amorphous aluminum hafnium oxide (Al0.56Hf0.44O1.72)
functional: r²SCAN+rVV10
remark: a learned potential made the glass
density: 6.505 g/cm³
Young's modulus: 153.985 GPa
mean coordination of the cations: 5.440
mean bond length: 1.964 Å
formation energy: -3.468 eV/atom

Ba2Cl3I (space group Cm, monoclinic)
functional: vdW-DF3-opt1
calculated band gap: 4.02 eV

Ba3ScGe (space group P4/nmm)
functional: r²SCAN
volume: 43.3 Å³ per atom

AsBaPd2Sn (space group P4/nmm, tetragonal)
functional: r²SCAN
width of hyperbolic range: 0.00 eV
mean interband ε2 from 800 to 2500 nm: 26

CuMg3S8Sn2 (space group Imm2, orthorhombic)
functional: HSE06
sizes of the largest moments within atomic spheres (Cu): 0.49 μB
sizes of the largest moments within atomic spheres (S): 0.12 μB

Ga2GeMgN4 (space group I-42m, tetragonal), (1 0 0) slab, d_slab = 9.2 Å
functional: HSE06
calculated band gap: 0.92 eV

BaGa2O4 (space group Cmc21, orthorhombic)
functional: r²SCAN
elastic constant (C44): 40.3 GPa
elastic constant (C55): 32.4 GPa
elastic constant (C66): 33.9 GPa

In2Mg2Se5 (space group P-3m1, trigonal), vacant Mg site, under the most favorable growth conditions for the defect
functional: r²SCAN+rVV10 with HSE06 band edges
formation energy with Fermi level at valence band top (charge +4): 0.31 eV
formation energy with Fermi level at valence band top (charge +3): 0.37 eV
formation energy with Fermi level at valence band top (charge +2): 0.72 eV
formation energy with Fermi level at valence band top (charge +1): 2.03 eV
formation energy with Fermi level at valence band top (charge 0): 1.77 eV
formation energy with Fermi level at valence band top (charge -1): 2.46 eV

Au2CoSn6 (space group P21/c, monoclinic)
functional: r²SCAN
states at the Fermi level per eV per atom of its element (Co 3d): 0.94
states at the Fermi level per eV per atom of its element (Au 5d): 0.10
states at the Fermi level per eV per atom of its element (Sn 5s): 0.086
states at the Fermi level per eV per atom of its element (Sn 5p): 0.38

CuNb2 (space group P21/m, monoclinic)
functional: PBEsol
lowest optical phonon at the zone centre (negative if imaginary): 90.43 cm⁻¹

CaMgGe (space group P4/nmm)
functional: r²SCAN
volume: 23.6 Å³ per atom

melilite-type Ba2Ge2MgO7, (1 0 1) slab, terminated by O (out of GeO) over Ba, 2 O, Ge (out of GeO) and MgO
functional: r²SCAN
surface energy: 0.88 J/m²